DFT results

Ga2Mg7Pd2 (space group C2/m)
functional: r²SCAN
bare conduction-electron plasma energy Ep: 5.31 eV
smallest principal Drude plasma energy ħω_p: 4.80 eV
energy of the lowest plasmon mode: 12.53 eV
localised surface plasmon Q factor (−ε1/ε2) for 633 nm light: 0.64
opaque-surface solar absorptance α_sol: 28 %
visible light transmittance of a 10 nm film: 18 %

AlNi2Si (space group P21)
functional: r²SCAN
bare conduction-electron plasma energy Ep: 4.20 eV
smallest principal Drude plasma energy ħω_p: 4.00 eV
energy of the lowest plasmon mode: 20.34 eV
opaque-surface solar absorptance α_sol: 48 %
visible light transmittance of a 10 nm film: 19 %
spectral width of the hyperbolic regime: 0.00 eV

PdPtScZr (space group F-43m)
functional: r²SCAN
bare conduction-electron plasma energy Ep: 5.25 eV
energy of the lowest plasmon mode: 12.21 eV
localised surface plasmon Q factor (−ε1/ε2) for 633 nm light: 0.89
opaque-surface solar absorptance α_sol: 38 %
visible light transmittance of a 10 nm film: 54 %
mean ε2 over 800–2500 nm (interband only, no Drude term): 29

MgZr4Ag (space group P4/mmm)
functional: r²SCAN
bare conduction-electron plasma energy Ep: 3.34 eV
energy of the lowest plasmon mode: 13.23 eV
localised surface plasmon Q factor (−ε1/ε2) for 633 nm light: 0.22
opaque-surface solar absorptance α_sol: 39 %
visible light transmittance of a 10 nm film: 21 %
spectral width of the hyperbolic regime: 0.00 eV

Mg8Pd2Sn (space group C2/m)
functional: r²SCAN
bare conduction-electron plasma energy Ep: 4.67 eV
smallest principal Drude plasma energy ħω_p: 4.24 eV
energy of the lowest plasmon mode: 10.53 eV
localised surface plasmon Q factor (−ε1/ε2) for 633 nm light: 1.1
opaque-surface solar absorptance α_sol: 23 %
visible light transmittance of a 10 nm film: 22 %

Y3Ni4P4 (space group Immm)
functional: r²SCAN
bare conduction-electron plasma energy Ep: 2.93 eV
smallest principal Drude plasma energy ħω_p: 1.52 eV
energy of the lowest plasmon mode: 18.55 eV
opaque-surface solar absorptance α_sol: 52 %
visible light transmittance of a 10 nm film: 35 %
spectral width of the hyperbolic regime: 0.00 eV

NiRa2Sb2 (space group C2/m)
functional: r2SCAN+rVV10
bare conduction-electron plasma energy Ep: 1.87 eV
smallest principal Drude plasma energy ħω_p: 0.71 eV
energy of the lowest plasmon mode: 10.51 eV
opaque-surface solar absorptance α_sol: 61 %
visible light transmittance of a 10 nm film: 45 %
spectral width of the hyperbolic regime: 0.32 eV

SrLa2Pd4Ge4 (space group Immm)
functional: r²SCAN
bare conduction-electron plasma energy Ep: 3.54 eV
smallest principal Drude plasma energy ħω_p: 2.79 eV
energy of the lowest plasmon mode: 12.67 eV
localised surface plasmon Q factor (−ε1/ε2) for 633 nm light: 0.06
opaque-surface solar absorptance α_sol: 46 %
visible light transmittance of a 10 nm film: 43 %

NdPt (space group Pnma)
functional: r²SCAN
bare conduction-electron plasma energy Ep: 3.81 eV
smallest principal Drude plasma energy ħω_p: 3.08 eV
energy of the lowest plasmon mode: 11.83 eV
opaque-surface solar absorptance α_sol: 46 %
visible light transmittance of a 10 nm film: 28 %
spectral width of the hyperbolic regime: 0.00 eV

CuZn5 (space group Cm)
functional: r²SCAN
bare conduction-electron plasma energy Ep: 8.33 eV
smallest principal Drude plasma energy ħω_p: 8.09 eV
energy of the lowest plasmon mode: 12.43 eV
localised surface plasmon Q factor (−ε1/ε2) for 633 nm light: 0.05
opaque-surface solar absorptance α_sol: 27 %
visible light transmittance of a 10 nm film: 9 %

Sr3Ni2Ga9 (space group Immm)
functional: r²SCAN
bare conduction-electron plasma energy Ep: 3.63 eV
smallest principal Drude plasma energy ħω_p: 2.65 eV
energy of the lowest plasmon mode: 13.04 eV
localised surface plasmon Q factor (−ε1/ε2) for 633 nm light: 0.03
opaque-surface solar absorptance α_sol: 40 %
visible light transmittance of a 10 nm film: 22 %

Au2CaGa2Mg (space group P-3m1)
functional: r²SCAN
bare conduction-electron plasma energy Ep: 6.15 eV
smallest principal Drude plasma energy ħω_p: 3.88 eV
energy of the lowest plasmon mode: 12.70 eV
localised surface plasmon Q factor (−ε1/ε2) for 633 nm light: 0.80
opaque-surface solar absorptance α_sol: 36 %
visible light transmittance of a 10 nm film: 36 %

LaPd2Al2 (space group P4/nmm)
functional: r²SCAN
bare conduction-electron plasma energy Ep: 4.34 eV
smallest principal Drude plasma energy ħω_p: 2.76 eV
energy of the lowest plasmon mode: 12.27 eV
localised surface plasmon Q factor (−ε1/ε2) for 633 nm light: 0.81
opaque-surface solar absorptance α_sol: 34 %
visible light transmittance of a 10 nm film: 38 %

Cr3Mn5 (space group Cmmm)
functional: r²SCAN
bare conduction-electron plasma energy Ep: 4.68 eV
smallest principal Drude plasma energy ħω_p: 4.61 eV
energy of the lowest plasmon mode: 14.81 eV
opaque-surface solar absorptance α_sol: 48 %
visible light transmittance of a 10 nm film: 47 %
spectral width of the hyperbolic regime: 0.00 eV

CuGe2IrY (space group I-4m2)
functional: r²SCAN
bare conduction-electron plasma energy Ep: 4.49 eV
smallest principal Drude plasma energy ħω_p: 3.87 eV
energy of the lowest plasmon mode: 16.10 eV
opaque-surface solar absorptance α_sol: 44 %
visible light transmittance of a 10 nm film: 37 %
spectral width of the hyperbolic regime: 0.00 eV

LaRhTe (space group P63/mmc)
functional: r²SCAN
bare conduction-electron plasma energy Ep: 2.15 eV
smallest principal Drude plasma energy ħω_p: 1.29 eV
energy of the lowest plasmon mode: 13.61 eV
opaque-surface solar absorptance α_sol: 55 %
visible light transmittance of a 10 nm film: 24 %
spectral width of the hyperbolic regime: 0.15 eV

C2MnY (space group Amm2)
functional: r²SCAN
bare conduction-electron plasma energy Ep: 3.00 eV
smallest principal Drude plasma energy ħω_p: 2.32 eV
energy of the lowest plasmon mode: 15.20 eV
interband absorption edge: 0.38 eV
opaque-surface solar absorptance α_sol: 59 %
visible light transmittance of a 10 nm film: 30 %

Ba2Pt6GaAs (space group R-3m)
functional: r²SCAN
bare conduction-electron plasma energy Ep: 2.43 eV
smallest principal Drude plasma energy ħω_p: 1.32 eV
energy of the lowest plasmon mode: 11.43 eV
opaque-surface solar absorptance α_sol: 48 %
visible light transmittance of a 10 nm film: 27 %
spectral width of the hyperbolic regime: 0.00 eV

Sc3PtAg2 (space group Cmmm)
functional: r²SCAN
bare conduction-electron plasma energy Ep: 4.44 eV
smallest principal Drude plasma energy ħω_p: 4.15 eV
energy of the lowest plasmon mode: 11.44 eV
localised surface plasmon Q factor (−ε1/ε2) for 633 nm light: 0.58
opaque-surface solar absorptance α_sol: 40 %
visible light transmittance of a 10 nm film: 55 %

BaCu4F12 (space group Im-3m)
functional: r²SCAN
bare conduction-electron plasma energy Ep: 2.11 eV
energy of the lowest plasmon mode: 2.77 eV
energy width of the transparent range above the plasmon: 8.12 eV
opaque-surface solar absorptance α_sol: 64 %
visible light transmittance of a 10 nm film: 69 %
mean ε2 over 800–2500 nm (interband only, no Drude term): 1.2

AlPt3Si4Y2 (space group P-4m2)
functional: r²SCAN
bare conduction-electron plasma energy Ep: 4.56 eV
smallest principal Drude plasma energy ħω_p: 2.94 eV
energy of the lowest plasmon mode: 17.77 eV
opaque-surface solar absorptance α_sol: 46 %
visible light transmittance of a 10 nm film: 30 %
spectral width of the hyperbolic regime: 0.00 eV

Hf3NiCu2 (space group Cmmm)
functional: r²SCAN
bare conduction-electron plasma energy Ep: 4.29 eV
smallest principal Drude plasma energy ħω_p: 4.16 eV
energy of the lowest plasmon mode: 15.13 eV
localised surface plasmon Q factor (−ε1/ε2) for 633 nm light: 0.16
opaque-surface solar absorptance α_sol: 42 %
visible light transmittance of a 10 nm film: 33 %

MgPd2Zn2 (space group P4/mbm)
functional: r²SCAN
bare conduction-electron plasma energy Ep: 6.24 eV
smallest principal Drude plasma energy ħω_p: 5.45 eV
energy of the lowest plasmon mode: 13.94 eV
localised surface plasmon Q factor (−ε1/ε2) for 633 nm light: 0.87
opaque-surface solar absorptance α_sol: 33 %

CoSn2 (space group Fm-3m)
functional: r²SCAN
bare conduction-electron plasma energy Ep: 5.32 eV
energy of the lowest plasmon mode: 15.47 eV
opaque-surface solar absorptance α_sol: 46 %
visible light transmittance of a 10 nm film: 19 %
mean ε2 over 800–2500 nm (interband only, no Drude term): 14